Calculated properties

Q: What does HSE06 + SOC give for hole carriers in orthorhombic BaSi₂O₂N₂ (Pbcn)?
A: The highest power factor over relaxation time (300 K) is 4.8 ×10¹⁰ W/(m K² s), the highest power factor over relaxation time (600 K) is 13 ×10¹⁰ W/(m K² s) and the highest power factor over relaxation time (900 K) is 20 ×10¹⁰ W/(m K² s).

Task: estimate the HSE06 + SOC result for electrons in the conduction band of monoclinic TlZrF₅ (P2₁/c).
Answer: highest power factor over relaxation time (300 K) 10 ×10¹⁰ W/(m K² s), highest power factor over relaxation time (600 K) 27 ×10¹⁰ W/(m K² s) and highest power factor over relaxation time (900 K) 39 ×10¹⁰ W/(m K² s)

Q: What does r2SCAN + SOC give for electrons in the conduction band of zinc-blende beryllium selenide (F-43m)?
A: The highest power factor over relaxation time (300 K) is 8.8 ×10¹⁰ W/(m K² s), the highest power factor over relaxation time (600 K) is 24 ×10¹⁰ W/(m K² s) and the highest power factor over relaxation time (900 K) is 44 ×10¹⁰ W/(m K² s).

Task: estimate the HSE06 + SOC result for electrons in the conduction band of tetragonal niobium(IV) oxide (I4₁/a).
Answer: highest power factor over relaxation time (300 K) 13 ×10¹⁰ W/(m K² s), highest power factor over relaxation time (600 K) 38 ×10¹⁰ W/(m K² s) and highest power factor over relaxation time (900 K) 64 ×10¹⁰ W/(m K² s)

Task: estimate the HSE06 + SOC result for hole carriers in monoclinic sodium orthothioborate (C2/c).
Answer: highest power factor over relaxation time (300 K) 22 ×10¹⁰ W/(m K² s), highest power factor over relaxation time (600 K) 37 ×10¹⁰ W/(m K² s) and highest power factor over relaxation time (900 K) 39 ×10¹⁰ W/(m K² s)

Q: What does HSE06 + SOC give for electrons in AgAsS2 (R-3)?
A: The highest power factor over relaxation time (300 K) is 17 ×10¹⁰ W/(m K² s), the highest power factor over relaxation time (600 K) is 22 ×10¹⁰ W/(m K² s) and the highest power factor over relaxation time (900 K) is 21 ×10¹⁰ W/(m K² s).

Task: estimate the HSE06 + SOC result for electrons in the conduction band of brizziite (sodium metaantimonate).
Answer: highest power factor over relaxation time (300 K) 2.7 ×10¹⁰ W/(m K² s), highest power factor over relaxation time (600 K) 7.5 ×10¹⁰ W/(m K² s) and highest power factor over relaxation time (900 K) 13 ×10¹⁰ W/(m K² s)

Q: What does HSE06 + SOC give for hole carriers in tetragonal GeSiO₄ (I-4) (remark: The holes are so heavy that they may hop rather than move in bands, which the calculation assumes)?
A: The highest power factor over relaxation time (300 K) is 17 ×10¹⁰ W/(m K² s), the highest power factor over relaxation time (600 K) is 15 ×10¹⁰ W/(m K² s) and the highest power factor over relaxation time (900 K) is 14 ×10¹⁰ W/(m K² s).

Task: estimate the r2SCAN + SOC result for electrons in Mg2Zn3SeS4 (I-4m2).
Answer: highest power factor over relaxation time (300 K) 1.9 ×10¹⁰ W/(m K² s), highest power factor over relaxation time (600 K) 5.2 ×10¹⁰ W/(m K² s) and highest power factor over relaxation time (900 K) 9.1 ×10¹⁰ W/(m K² s)

Q: What does HSE06 + SOC give for electrons in the conduction band of orthorhombic copper germanium sulphide (Imm2)?
A: The highest power factor over relaxation time (with a coefficient of at least 100 microvolt per K, 300 K) is 8.5 ×10¹⁰ W/(m K² s).

Task: estimate the r2SCAN + SOC result for electrons in SrAuScTe3 (P21/m) (remark: The undoped crystal's own electrons and holes change the coefficient by 10 μV/K or more up to 10¹⁸ per cm³ at 300 K, up to 10¹⁹ at 600 K and up to 10¹⁹ at 900 K, and the second set's often at heavier doping and lower temperature too. Those values, of which some even have their sign reversed, hang on the gap, and on giving electrons and holes the same relaxation time. r2SCAN usually makes a gap too narrow. HSE06 gives these bands a gap of 0.57 eV).
Answer: highest power factor over relaxation time (300 K) 3.7 ×10¹⁰ W/(m K² s), highest power factor over relaxation time (600 K) 10 ×10¹⁰ W/(m K² s) and highest power factor over relaxation time (900 K) 17 ×10¹⁰ W/(m K² s)

Task: estimate the HSE06 result for hole carriers in hexagonal ErCuPb (P6₃mc).
Answer: highest power factor over relaxation time (300 K) 0.0072 ×10¹⁰ W/(m K² s), highest power factor over relaxation time (600 K) 0.013 ×10¹⁰ W/(m K² s) and highest power factor over relaxation time (900 K) 0.052 ×10¹⁰ W/(m K² s)

Q: What does HSE06 + SOC give for electrons in the conduction band of monoclinic KTiPSe₅ (C2/m)?
A: The highest power factor over relaxation time (300 K) is 9.9 ×10¹⁰ W/(m K² s), the highest power factor over relaxation time (600 K) is 13 ×10¹⁰ W/(m K² s) and the highest power factor over relaxation time (900 K) is 13 ×10¹⁰ W/(m K² s).

Task: estimate the HSE06 + SOC result for hole carriers in cubic Cs₂KRhF₆ (Fm-3m) (remark: The holes are so heavy that they may hop rather than move in bands, which the calculation assumes).
Answer: highest power factor over relaxation time (300 K) 0.33 ×10¹⁰ W/(m K² s), highest power factor over relaxation time (600 K) 0.25 ×10¹⁰ W/(m K² s) and highest power factor over relaxation time (900 K) 0.34 ×10¹⁰ W/(m K² s)

Q: What does r2SCAN + SOC give for holes in Ca3SiO (Pm-3m) (remark: The undoped crystal's own electrons and holes change the coefficient by 10 μV/K or more up to 10¹⁸ per cm³ at 300 K, up to 10¹⁹ at 600 K and up to 10¹⁹ at 900 K, and the second set's often at heavier doping and lower temperature too. Those values hang on the gap, and on giving electrons and holes the same relaxation time. r2SCAN usually makes a gap too narrow. HSE06 gives these bands a gap of 0.46 eV)?
A: The highest power factor over relaxation time (300 K) is 6.7 ×10¹⁰ W/(m K² s), the highest power factor over relaxation time (600 K) is 20 ×10¹⁰ W/(m K² s) and the highest power factor over relaxation time (900 K) is 37 ×10¹⁰ W/(m K² s).

Task: estimate the r2SCAN + SOC result for electrons in the conduction band of rhombohedral Sn₃GeTe₄ (R3m) (remark: The undoped crystal's own electrons and holes change the coefficient by 10 μV/K or more up to 10¹⁸ per cm³ at 300 K, up to 10¹⁹ at 600 K and up to 10²⁰ at 900 K, and the second set's often at heavier doping and lower temperature too. Those values, of which some even have their sign reversed, hang on the gap, and on giving electrons and holes the same relaxation time. r2SCAN usually makes a gap too narrow. HSE06 gives these bands a gap of 0.17 eV).
Answer: highest power factor over relaxation time (with a coefficient of at least 100 microvolt per K, 300 K) 6.0 ×10¹⁰ W/(m K² s)

Task: estimate the HSE06 + SOC result for electrons in the conduction band of tetragonal caesium lead bromide (P4/mbm).
Answer: highest power factor over relaxation time (300 K) 1.8 ×10¹⁰ W/(m K² s), highest power factor over relaxation time (600 K) 5.2 ×10¹⁰ W/(m K² s) and highest power factor over relaxation time (900 K) 11 ×10¹⁰ W/(m K² s)

Q: What does HSE06 + SOC give for holes in LiAl(PO4)(OH) (P-1)?
A: The highest power factor over relaxation time (300 K) is 14 ×10¹⁰ W/(m K² s), the highest power factor over relaxation time (600 K) is 21 ×10¹⁰ W/(m K² s) and the highest power factor over relaxation time (900 K) is 25 ×10¹⁰ W/(m K² s).

Task: estimate the HSE06 + SOC result for electrons in the conduction band of chalcopyrite magnesium silicon diphosphide.
Answer: highest power factor over relaxation time (with a coefficient of at least 100 microvolt per K, 300 K) 2.4 ×10¹⁰ W/(m K² s), highest power factor over relaxation time (with a coefficient of at least 100 microvolt per K, 600 K) 7.4 ×10¹⁰ W/(m K² s) and highest power factor over relaxation time (with a coefficient of at least 100 microvolt per K, 900 K) 37 ×10¹⁰ W/(m K² s)

Task: estimate the r2SCAN + SOC result for electrons in the conduction band of tetragonal CdZnS₂ (P-4m2).
Answer: highest power factor over relaxation time (300 K) 1.7 ×10¹⁰ W/(m K² s), highest power factor over relaxation time (600 K) 4.6 ×10¹⁰ W/(m K² s) and highest power factor over relaxation time (900 K) 8.3 ×10¹⁰ W/(m K² s)

Task: estimate the r2SCAN + SOC result for holes in Ba3SrSb2O9 (P-1) (remark: The holes are so heavy that they may hop rather than move in bands, which the calculation assumes).
Answer: highest power factor over relaxation time (300 K) 4.7 ×10¹⁰ W/(m K² s)

Q: What does r2SCAN + SOC give for electrons in MgHg3Te4 (P-43m) (remark: The undoped crystal's own electrons and holes change the coefficient by 10 μV/K or more up to 10¹⁸ per cm³ at 600 K and up to 10¹⁸ at 900 K, and the second set's often at heavier doping and lower temperature too. Those values hang on the gap, and on giving electrons and holes the same relaxation time. r2SCAN usually makes a gap too narrow. HSE06 gives these bands a gap of 0.48 eV)?
A: The highest power factor over relaxation time (300 K) is 0.56 ×10¹⁰ W/(m K² s), the highest power factor over relaxation time (600 K) is 1.9 ×10¹⁰ W/(m K² s) and the highest power factor over relaxation time (900 K) is 4.7 ×10¹⁰ W/(m K² s).

Task: estimate the r2SCAN + SOC result for electrons in the conduction band of cubic CdZn₃Te₄ (P-43m).
Answer: highest power factor over relaxation time (300 K) 1.3 ×10¹⁰ W/(m K² s), highest power factor over relaxation time (600 K) 7.5 ×10¹⁰ W/(m K² s) and highest power factor over relaxation time (900 K) 23 ×10¹⁰ W/(m K² s)

Task: estimate the HSE06 result for electrons in the conduction band of glaserite-type K₃HoV₂O₈.
Answer: highest power factor over relaxation time (300 K) 10 ×10¹⁰ W/(m K² s), highest power factor over relaxation time (600 K) 23 ×10¹⁰ W/(m K² s) and highest power factor over relaxation time (900 K) 31 ×10¹⁰ W/(m K² s)